DFT results

- LaPRh (space group I4<sub>1</sub>md): vdW-DF3-opt2 unit cell volume (Z = 4) 244.5 Å³, volume per atom 20.37 Å³
- C<sub>6</sub>NbTa<sub>4</sub>Ti (space group C2/m): PET-OMAD-S (machine-learned potential) unit cell volume (Z = 2) 258.9 Å³
- AlMgNiZn (space group F-43m): r²SCAN unit cell volume (16 atoms) 222.7 Å³
- Cs<sub>2</sub>F<sub>6</sub>TlY (space group Fm-3m): HSE06 unit cell volume (Z = 4) 925.2 Å³
- AsBa<sub>2</sub>GaSn (space group P2<sub>1</sub>/m): MACE-MPA-0 (machine-learned potential) unit cell volume 361.3 Å³, number of atoms in the cell 10, volume per atom 36.13 Å³
- BCoO<sub>5</sub>Ru (space group P2<sub>1</sub>/c): r²SCAN+U unit cell volume 300.5 Å³, number of atoms in the cell 32
- Ba<sub>2</sub>Ni<sub>2</sub>Rh (space group R-3m): PBEsol unit cell volume (hexagonal axes) 427.3 Å³, number of atoms in the cell 15, volume per atom 28.49 Å³
- BCFe<sub>2</sub> (space group P-6m2): PBEsol unit cell volume 125.0 Å³, number of formula units Z 4
- 4H-tin disulfide: LDA unit cell volume (Z = 2) 130.2 Å³, volume per atom 21.69 Å³
- MgS<sub>3</sub>Zn<sub>2</sub> (space group I-4m2): r²SCAN unit cell volume (12 atoms) 246.2 Å³
- TaW2Mo8 (space group C2/m): PET-MAD-S 1.6 (machine-learned potential) unit cell volume (Z = 2) 351.8 Å³, volume per atom 15.99 Å³
- rock-salt tin arsenide (space group Fm-3m): r²SCAN unit cell volume (8 atoms) 190.2 Å³
- rocksaline MgMoN<sub>2</sub>: AM05 unit cell volume 76.24 Å³, number of atoms in the cell 8, volume per atom 9.531 Å³
- dicalcium plumbide (space group Pnma): PBE unit cell volume 397.4 Å³, number of atoms in the cell 12
- InN<sub>4</sub>ScY<sub>2</sub> (space group I-4m2): PET-MAD-S 1.6+D3(BJ) (machine-learned potential) unit cell volume (16 atoms) 212.1 Å³, volume per atom 13.25 Å³
- GaN<sub>5</sub>Sc<sub>3</sub>Y (space group Cm): PBEsol unit cell volume 232.5 Å³, number of atoms in the cell 20, volume per atom 11.62 Å³
- MoPd<sub>12</sub> (space group Im-3): PBEsol unit cell volume 392.6 Å³, number of formula units Z 2
- In<sub>4</sub>PSb<sub>3</sub> (space group R3m): PET-OMAD-S (machine-learned potential) unit cell volume (hexagonal axes) 771.8 Å³, number of formula units Z 3
- Al<sub>4</sub>GaN<sub>2</sub>P<sub>3</sub> (space group I-4m2): PET-OMat-S (machine-learned potential) unit cell volume 321.0 Å³, number of formula units Z 2
- potassium chloride: PBEsol unit cell volume 243.8 Å³, number of formula units Z 4
- Co<sub>2</sub>InLiO<sub>4</sub> (space group C2/m): RPBE unit cell volume 170.4 Å³, number of atoms in the cell 16, volume per atom 10.65 Å³
- HfSnSe4 (space group P-4m2): PW91 unit cell volume 153.9 Å³, number of formula units Z 1, volume per atom 25.66 Å³
- WZr<sub>3</sub> (space group Immm): vdW-DF-C09 unit cell volume (Z = 2) 162.6 Å³, volume per atom 20.32 Å³
- SnTh (space group Pm-3m): r²SCAN unit cell volume 58.39 Å³, number of formula units Z 1
- Al<sub>4</sub>CuIr (space group I422): PET-OMat-S (machine-learned potential) unit cell volume (Z = 2) 185.9 Å³, volume per atom 15.49 Å³
- CuPdPtSn (space group I-4m2): LDA unit cell volume (Z = 2) 118.0 Å³
- Au<sub>2</sub>B<sub>2</sub>NaPt<sub>6</sub>Y (space group P6/mmm): r²SCAN unit cell volume 198.6 Å³, number of atoms in the cell 12, volume per atom 16.55 Å³
- CoCu<sub>2</sub>PtSn<sub>2</sub>Zr<sub>2</sub> (space group P-4m2): HSE06 unit cell volume 131.5 Å³, number of formula units Z 1, volume per atom 16.44 Å³
- Ge<sub>2</sub>IrMg<sub>4</sub>Rh (space group P-6m2): r²SCAN unit cell volume (8 atoms) 138.3 Å³
- Mg4Mn3CdS4Te4 (space group Cm): SevenNet-0 (machine-learned potential) unit cell volume 891.4 Å³, number of atoms in the cell 32, volume per atom 27.86 Å³
- CsSr2SbO5 (space group Immm): WC unit cell volume 297.5 Å³, number of atoms in the cell 18
- α-tantalum: r²SCAN unit cell volume 36.17 Å³, number of atoms in the cell 2